First-principles data

Within r2SCAN, Ge2IrLaPt in P4/nmm, #129 is found to have a mean interband ε2 from 800 to 2500 nm of 29. AlLaPd6 in P4/mmm, #123 was studied in r2SCAN, where its mean interband ε2 from 800 to 2500 nm equals 28. Within r2SCAN, Ir2TaTi3 in P4/mmm, #123 is found to have a mean interband ε2 from 800 to 2500 nm of 45. Sc4Ni2Ru in R-3m was studied in r2SCAN, where its mean interband ε2 from 800 to 2500 nm equals 35. Within r2SCAN, Al2CuW in Cmmm, #65 is found to have a mean interband ε2 from 800 to 2500 nm of 21. Within r2SCAN, Al6Au12Cu in R-3, #148 is found to have a mean interband ε2 from 800 to 2500 nm of 63. Within r2SCAN, Ga5PdRu4 in P4/mmm, #123 is found to have a mean interband ε2 from 800 to 2500 nm of 18. Within r2SCAN, ZrTiSbP in P63mc is found to have a mean interband ε2 from 800 to 2500 nm of 34. Mg6AuIn in P4/mmm was studied in r2SCAN, where its mean interband ε2 from 800 to 2500 nm equals 48. Au3Rh3Sc2 in Pmmm, #47 was studied in r2SCAN, where its mean interband ε2 from 800 to 2500 nm equals 23. Within r2SCAN, Ge3MgSr2Zn4 in P-4m2, #115 is found to have a mean interband ε2 from 800 to 2500 nm of 17. LaNbRu2Ta in I-4m2, #119 was studied in r2SCAN, where its mean interband ε2 from 800 to 2500 nm equals 29. Within r2SCAN, B5La2Os2Re in C2, #5 is found to have a mean interband ε2 from 800 to 2500 nm of 21. As3Sc8SeTe4 in R-3m, #166 was studied in r2SCAN, where its mean interband ε2 from 800 to 2500 nm equals 8.3. Within r2SCAN, NbSiY in I4/mmm, #139 is found to have a mean interband ε2 from 800 to 2500 nm of 33. Ag8In3La in P3m1, #156 was studied in r2SCAN, where its mean interband ε2 from 800 to 2500 nm equals 77.